With r2SCAN+rVV10, we obtain for IrSbTe₄ [P2₁/c] a unit cell volume of 694.1 Å³, a number of atoms in the cell of 24 and a volume per atom of 28.92 Å³.
With r2SCAN, we obtain for AgKTe [Cmme] a unit cell volume (12 atoms) of 468.5 Å³ and a volume per atom of 39.04 Å³.
Calculations on HfPd4In3 [R-3m] with r2SCAN yield a unit cell volume (hexagonal axes) of 421.9 Å³ and a number of atoms in the cell of 24.
Calculations on CsCl-type AgY with BLYP yield a unit cell volume (Z = 1) of 49.64 Å³.
With r2SCAN, we obtain for WC-type chromium monocarbide a unit cell volume of 16.36 Å³, a number of atoms in the cell of 2 and a volume per atom of 8.180 Å³.
With Stillinger-Weber (force field), we obtain for ordered Cd₀.₅Zn₀.₅Se₀.₅Te₀.₅ [R3m] a unit cell volume (hexagonal axes, 12 atoms) of 336.8 Å³.
With r2SCAN+U, we obtain for chromium sesquioxide [R3̄c] a unit cell volume (hexagonal axes, 30 atoms) of 291.3 Å³ and a volume per atom of 9.710 Å³.
Calculations on Sn₂Ga₃IrY₃ [P6̄2m] with r2SCAN yield a unit cell volume of 196.1 Å³ and a number of atoms in the cell of 9.